Cu₃RhCa₃ (space group C2/m) by r2SCAN → volume of the conventional unit cell 595.3 Å³, number of atoms in the cell 28, volume per atom 21.26 Å³
YGeS (space group P4/nmm) by HSE06 → volume of the conventional unit cell 124.9 Å³, number of atoms in the cell 6
Ni₂LiSi (space group Fm3̄m) by r2SCAN → conventional cell volume 165.0 Å³, number of formula units Z 4
niobium triselenide (NbSe₃) (space group P2₁/m) by vdW-DF3-opt2 → volume of the unit cell (24 atoms) 515.3 Å³
In2GaBSb4 (space group I-42m) by HSE06 → unit-cell volume (Z = 2) 455.6 Å³
CrCo3 (space group Pmmn) by r2SCAN (remark: doubtful) → unit-cell volume (Z = 2) 88.72 Å³
AuAgPt₈ (space group P2/m) by PET-OMat-S (machine-learned potential) → unit cell volume (Z = 1) 159.5 Å³, volume per atom 15.95 Å³
WZn₂O₄ (space group C2/c) by PBEsol → cell volume V (Z = 4) 371.2 Å³
Cd₆As₃P (space group R3̄m) by LDA → cell volume (hexagonal axes) 726.5 Å³, number of formula units Z 3
ordered Ba₀.₅Ca₀.₅SnO₃ (space group Fm3̄m) by rigid-ion Morse (force field) → cell volume (40 atoms) 540.9 Å³, volume per atom 13.52 Å³
β-tin nitride (space group P6₃/m) by SevenNet-l3i5 (machine-learned potential) → unit cell volume (Z = 2) 243.3 Å³
GeSi₁₁ (space group P3m1) by r2SCAN → unit cell volume 244.1 Å³, number of atoms in the cell 12
Ga₂HfIn₃Pd₆ (space group Cmmm) by SevenNet-0 (machine-learned potential) → volume of the conventional unit cell 411.5 Å³, number of formula units Z 2
Au₃Pb₂AgS₄ (space group P1̄) by optB86b-vdW → unit cell volume 240.6 Å³, number of atoms in the cell 10
SiGe₂N₄ (space group P2₁/m) by PBEsol → unit cell volume (14 atoms) 166.0 Å³
Ca3N2 (space group R-3c) by MACE-MPA-0+D3(BJ) (machine-learned potential) → conventional cell volume (hexagonal axes) 529.4 Å³, number of formula units Z 6, volume per atom 17.65 Å³
Ga₂AgS₄ (space group I4/mmm) by PBE → unit cell volume 315.2 Å³, number of formula units Z 2
HfAu2 (space group I4/mmm) by r2SCANh → cell volume 109.6 Å³, number of formula units Z 2, volume per atom 18.27 Å³
Mn₂B₃ (space group P6₃/mmc) by PBEsol → cell volume (10 atoms) 78.74 Å³, volume per atom 7.874 Å³
AlCuCo (space group F4̄3m) by PET-OMat-S (machine-learned potential) → conventional cell volume 168.8 Å³, number of atoms in the cell 12
Ba2PrSbO6 (space group R-3) by PBEsol → unit cell volume (hexagonal axes, Z = 3) 466.1 Å³, volume per atom 15.54 Å³
sodium uranate(V) (NaUO₃) (space group Im3̄) by r2SCAN → volume of the unit cell (40 atoms) 574.4 Å³, volume per atom 14.36 Å³
Mo₂W₃Ta (space group Amm2) by PBEsol → unit-cell volume (12 atoms) 190.2 Å³
ordered Ga₀.₅Al₀.₅P₀.₂₅As₀.₇₅ (space group Amm2) by PBEsol → volume of the conventional unit cell 354.4 Å³, number of atoms in the cell 16
bismuth bromide (BiBr₃) (space group Imma) by PBE → cell volume (32 atoms) 1699 Å³
Ti₃Si₂ (space group P4/mbm) by PBEsol → unit cell volume 148.3 Å³, number of atoms in the cell 10
Ni4P3S5 (space group R3) by PBEsol → unit-cell volume (hexagonal axes) 494.0 Å³, number of formula units Z 3
L10 iron palladium by r2SCAN → cell volume V 27.40 Å³, number of formula units Z 1
NbAcCa₂N₄ (space group Pmn2₁) by r2SCAN → volume of the unit cell (16 atoms) 293.1 Å³
Bi₂Al₂Ru₆Ti₆Mg (space group I4̄m2) by PBEsol → unit-cell volume 616.1 Å³, number of formula units Z 2, volume per atom 18.12 Å³
FeCoYGe₂ (space group I4̄m2) by PBEsol → unit cell volume (10 atoms) 154.3 Å³
lead sesquioxide (Pb₂O₃) (space group P2₁/c) by SCAN → conventional cell volume (20 atoms) 310.6 Å³, volume per atom 15.53 Å³